1. Ag2EuS4Si (I222, orthorhombic): DFT (r2SCAN) magnetization M 0.9 Bohr magnetons per atom
2. Co2MnPb (Fm-3m, cubic), uniaxial strain ε = +0.75% along [001]: DFT (LDA) magnetization M 1.3 Bohr magnetons per atom
3. Ce2Cs2S6Ti (C2/m, monoclinic): r²SCAN+rVV10 magnetization M 0.2 Bohr magnetons per atom
4. BaAgBe2Cl8 (R-3): DFT (r2SCAN) magnetization M 0.1 Bohr magnetons per atom
5. GaSnTi4 (P-6m2, hexagonal): DFT (r2SCAN) magnetization M 0.1 Bohr magnetons per atom
6. LaNiP2Ru (I-4m2, tetragonal): DFT (r2SCAN) magnetization M 0.1 Bohr magnetons per atom
7. sodium nickel dioxide (P2_1/c, monoclinic), +1.5% shear deformation between [100] and [010]: hybrid DFT (HSE06) magnetization M 0.2 Bohr magnetons per atom
8. BaAlF6 (R-3m): DFT (r2SCAN) magnetization M 0.1 Bohr magnetons per atom
9. B2Ir3Pu (P6/mmm, hexagonal): r²SCAN+SOC magnetization M 0.8 Bohr magnetons per atom
10. AgC2Sb (P1, triclinic): r²SCAN+rVV10 magnetization M 0.0 Bohr magnetons per atom
11. wolframite-type nickel(II) molybdate, uniaxial strain ε = +0.8% along [010]: DFT (PBEsol) magnetization M 0.3 Bohr magnetons per atom
12. Au2ScTi (P4/mmm, tetragonal): rev-vdW-DF2+SOC magnetization M 0.3 Bohr magnetons per atom
13. F8Sn2U (C2/m, monoclinic): r²SCAN+rVV10 magnetization M 0.2 Bohr magnetons per atom
14. Ge2O6Si (P4_2/mnm, tetragonal): DFT (r2SCAN) magnetization M 0.0 Bohr magnetons per atom
15. VNiSb (P63/mmc): rMS-RPBEl magnetization M 0.5 Bohr magnetons per atom
16. Fe3Pt4Rh (Pmma, orthorhombic): DFT (r2SCAN) magnetization M 1.4 Bohr magnetons per atom